DFT results

According to r²SCAN+rVV10, Al(110) grown on MoN(101̄0), lattice match 3 has a W_sep of 2.63 J m-2, a minimum atom–atom distance between film and substrate of 1.82 Å and a contact potential difference Φ(Al) − Φ(MoN) of -0.365 eV.
According to r²SCAN+rVV10, MgF₂(100) grown on SrMnO₃(110) has a W_sep of 1.61 J m-2, a minimum atom–atom distance between film and substrate of 1.96 Å and an interface dipole Δ of 1.06 eV.